Computed values

Na5AmO6 (space group C2/m) by DFT (r2SCAN) → energy separation between the two lowest conduction bands 0.03 eV, E(VB) − E(VB−1) 0.88 eV